Calculated properties

When orthorhombic Ag2MnGeSe4 (Pmn21, no. 31) is calculated with DFT-HSE06, the high-frequency dielectric constant is 6.69, the n is 2.59, the optical birefringence is 0.104, the R (below Eg) is 0.196 and the electronic polarizability volume is 31.2 Å³ per formula unit.
We ran r²SCAN+U on NiPd4O5 (P42/m) and found that its largest atom-resolved magnetic moment is 1.58 Bohr magnetons, its μ_0M_s is 0.00 T and its magnetic energy difference ΔE = E_other − EFM (lowest-energy other order) is -5 meV per magnetic atom.
We ran DFT-PBEsol on SrCu2SiAs (I4mm) (on the lattice of SrPd2SiAs) and found that its ab-plane electron-phonon resistivity at 300 K is 24.96 uOhm cm, its phonon contribution to the c-axis resistivity at 300 K is 24.02 uOhm cm, its electron-phonon coupling strength λ is 0.414 and its electronic mean free path ℓ at 300 K is 8.106 nm.
When the I-42d CdSnP2 (101)/P3121 Te (10-10) interface is calculated with r²SCAN+rVV10 with HSE06 band edges, the VBM of CdSnP2 relative to Te is -0.83 eV and the CBM of CdSnP2 relative to Te is -0.04 eV.